According to r2SCAN+rVV10 with HSE06 band edges, an interstitial H atom (H_i) in Sn2O3 (ditin trioxide) (R-3) (Δμ at the growth limit of lowest defect ΔHf) has a defect formation energy ΔHD,q (q = +1, EF = EV) of -0.02 eV, a defect formation energy ΔHD,q (q = 0, EF = EV) of 2.28 eV and a defect formation energy ΔHD,q (q = -1, EF = EV) of 3.71 eV.
At the r2SCAN+rVV10 with HSE06 band edges level, Bi vacancy in bismuthinite (Bi2S3) (Pnma) (site 4c at 0.01 0.25 0.17, in the growth that favours it most) shows a defect formation energy ΔHD,q (q = -3, EF = EV) of 4.50 eV.